DFT results

Q: What does PBEsol give for intermetallic Ta3Ir (Pm-3n)?
A: The lowest optical phonon at the zone centre (negative if imaginary) is 94.81 cm⁻¹, the mean linear thermal expansion coefficient at 300 K is 5.152 10⁻⁶/K, the mean Grüneisen parameter at 300 K is 1.685, the heat capacity at constant pressure at 300 K is 98.00 J/(mol K) and the entropy at 298.15 K is 147.00 J/(mol K).

Task: estimate the r2SCAN result for BaLaON (Pca21).
Answer: isochoric heat capacity (50 K) 28.4 J/(mol K), isochoric heat capacity (100 K) 55.2 J/(mol K), isochoric heat capacity (200 K) 80.4 J/(mol K), isochoric heat capacity (298 K) 89.6 J/(mol K), isochoric heat capacity (600 K) 96.8 J/(mol K) and isochoric heat capacity (1000 K) 98.8 J/(mol K)